Computed values

r2SCAN with spin–orbit coupling predicts that electron transport in tetragonal VN (space group I41md) (remark: The undoped crystal's own electrons and holes change the coefficient by 10 μV/K or more up to 10¹⁹ per cm³ at 300 K, up to 10²⁰ at 600 K and up to 10²¹ at 900 K, and the second set's often at heavier doping and lower temperature too. Those values, of which some even have their sign reversed, hang on the gap, and on giving electrons and holes the same relaxation time. r2SCAN usually makes a gap too narrow. HSE06 gives these bands a gap of 0.34 eV) has a thermoelectric power at 600 K and a carrier density of 1e+18 cm⁻³ of 43 μV K⁻¹, a thermoelectric power at 600 K and a carrier density of 1e+19 cm⁻³ of 23 μV K⁻¹, a thermoelectric power at 600 K and a carrier density of 1e+20 cm⁻³ of -163 μV K⁻¹ and a thermoelectric power at 600 K and a carrier density of 1e+21 cm⁻³ of -169 μV K⁻¹.